First-principles data

With DFT-r2SCAN, we obtain for ordered Ta0.5Nb0.5Pt (Cmmm, orthorhombic) (remark: metallic, and in good metals electrons carry most of the heat) a Wiedemann–Franz electronic thermal conductivity at 300 K of 73 W/m·K, a B/G of 2.04, a longitudinal elastic wave velocity (vl) of 5.00 km s⁻¹, a sound velocity vT (shear mode) of 2.72 km s⁻¹, a mean acoustic wave velocity of 3.04 km s⁻¹, a Debye temperature TD of 358 K and a lower limit of lattice thermal conductivity of 0.91 W/m·K.
Calculations on Ca3Pd2 (R-3, rhombohedral) with DFT-r2SCAN (remark: metallic, and in good metals electrons carry most of the heat) yield a Wiedemann–Franz electronic thermal conductivity at 300 K of 36 W/m·K, a B/G of 2.13, a longitudinal elastic wave velocity (vl) of 3.97 km s⁻¹, a sound velocity vT (shear mode) of 2.13 km s⁻¹, a mean acoustic wave velocity of 2.38 km s⁻¹, a Debye temperature TD of 239 K and a lower limit of lattice thermal conductivity of 0.52 W/m·K.
Calculations on NdTl (Pm-3m, cubic) with DFT-r2SCAN (remark: metallic, and in good metals electrons carry most of the heat) yield a Wiedemann–Franz electronic thermal conductivity at 300 K of 20 W/m·K, a B/G of 3.09, a longitudinal elastic wave velocity (vl) of 2.90 km s⁻¹, a sound velocity vT (shear mode) of 1.38 km s⁻¹, a mean acoustic wave velocity of 1.55 km s⁻¹, a Debye temperature TD of 150 K and a lower limit of lattice thermal conductivity of 0.33 W/m·K.
With DFT-r2SCAN, we obtain for YSc2O4 (Cmcm) (remark: metallic, and in good metals electrons carry most of the heat) a Wiedemann–Franz electronic thermal conductivity at 300 K of 13 W/m·K, a B/G of 1.81, a longitudinal elastic wave velocity (vl) of 8.10 km s⁻¹, a sound velocity vT (shear mode) of 4.57 km s⁻¹, a mean acoustic wave velocity of 5.08 km s⁻¹, a Debye temperature TD of 664 K and a lower limit of lattice thermal conductivity of 1.8 W/m·K.